## Zr2Hf3Sc2 (C2/m, no. 12)
r²SCAN results
bulk modulus B: 88 GPa

## InPtSb (F-43m, no. 216)
r²SCAN+rVV10 results
bulk modulus B: 112 GPa